Computed values

Au$_2$SiSb (#160) by HISS+SOC -> calculated band-gap energy 0.00 eV